Q: What does CHGNet 0.3.0 (machine-learned potential) give for rhombohedral InGaO3 (R32)?
A: The cell volume (hexagonal axes) is 348.5 Å³ and the number of atoms in the cell is 30.

Q: What does rSCAN give for tetragonal CaLaIr (I4mm)?
A: The unit-cell volume (Z = 2) is 174.2 Å³ and the volume per atom is 29.03 Å³.

Q: What does PET-OMAD-S (machine-learned potential) give for SrCaLi2P2 (P-3m1)?
A: The cell volume V is 119.6 Å³, the number of formula units Z is 1 and the volume per atom is 19.94 Å³.

Task: estimate the rSCAN result for tetragonal ScTi2RuN (I4/mcm).
Answer: cell volume V (20 atoms) 285.9 Å³